{"compound": "Mn-Pd-Cu compound Mn2Pd6Cu", "space_group": "P4_2/mnm, No. 136", "method": "r2SCAN", "Cu quadrupolar coupling constant C_Q (absolute value) [MHz]": 9.62, "highest pure quadrupole resonance frequency of copper [MHz]": 5.13}
{"compound": "rubidium potassium tungsten sulfide RbKWS4", "space_group": "P2_1/m, No. 11", "method": "r2SCAN+rVV10", "K quadrupolar coupling constant C_Q (absolute value) [MHz]": 1.92, "highest pure quadrupole resonance frequency of potassium [MHz]": 1.10, "principal component of the electric field gradient at the tungsten site [×10²¹ V/m²]": -3.28, "EFG asymmetry parameter η at the W site": 0.86}
{"compound": "strontium titanium vanadium oxide SrTiV2O8", "space_group": "C2/m, No. 12", "method": "r2SCAN", "Ti quadrupolar coupling constant C_Q (absolute value) [MHz]": 13.0, "highest pure quadrupole resonance frequency of titanium [MHz]": 2.76, "principal component of the electric field gradient at the vanadium site [×10²¹ V/m²]": 1.25, "EFG asymmetry parameter η at the V site": 0.24, "V quadrupolar coupling constant C_Q (absolute value) [MHz]": 1.57, "highest pure quadrupole resonance frequency of vanadium [MHz]": 0.335}
{"compound": "cesium gallium hafnium chloride CsGaHfCl6", "space_group": "P-31c, No. 163", "method": "r2SCAN+rVV10", "Ga quadrupolar coupling constant C_Q (absolute value) [MHz]": 4.15, "highest pure quadrupole resonance frequency of gallium [MHz]": 2.07, "principal component of the electric field gradient at the hafnium site [×10²¹ V/m²]": -0.29, "EFG asymmetry parameter η at the Hf site": 0.00, "Hf quadrupolar coupling constant C_Q (absolute value) [MHz]": 24.0, "highest pure quadrupole resonance frequency of hafnium [MHz]": 5.13}
{"compound": "SrCaFe(PO4)2", "space_group": "P-1, No. 2", "method": "r2SCAN+U", "Ca quadrupolar coupling constant C_Q (absolute value) [MHz]": 2.35, "highest pure quadrupole resonance frequency of calcium [MHz]": 0.473, "principal component of the electric field gradient at the iron site [×10²¹ V/m²]": 15.1, "EFG asymmetry parameter η at the Fe site": 0.35}
{"compound": "hafnium tantalum copper silicide HfTaCu2Si4", "space_group": "P4mm, No. 99", "method": "r2SCAN", "Ta quadrupolar coupling constant C_Q (absolute value) [MHz]": 664, "highest pure quadrupole resonance frequency of tantalum [MHz]": 142, "principal component of the electric field gradient at the copper site [×10²¹ V/m²]": 1.64, "EFG asymmetry parameter η at the Cu site": 0.16, "Cu quadrupolar coupling constant C_Q (absolute value) [MHz]": 8.70, "highest pure quadrupole resonance frequency of copper [MHz]": 4.37}
{"compound": "C8H6BrNS", "space_group": "P2_12_12_1, No. 19", "method": "r2SCAN+rVV10", "S quadrupolar coupling constant C_Q (absolute value) [MHz]": 27.7, "highest pure quadrupole resonance frequency of sulfur [MHz]": 14.8, "principal component of the electric field gradient at the bromine site [×10²¹ V/m²]": 76.1, "EFG asymmetry parameter η at the Br site": 0.08, "Br quadrupolar coupling constant C_Q (absolute value) [MHz]": 568, "highest pure quadrupole resonance frequency of bromine [MHz]": 284}
{"compound": "cesium beryllium protactinium sulfide CsBePaS4", "space_group": "P2_1/m, No. 11", "method": "r2SCAN+rVV10", "Be quadrupolar coupling constant C_Q (absolute value) [MHz]": 0.160, "highest pure quadrupole resonance frequency of beryllium [MHz]": 0.090, "principal component of the electric field gradient at the protactinium site [×10²¹ V/m²]": 40.5, "EFG asymmetry parameter η at the Pa site": 0.85}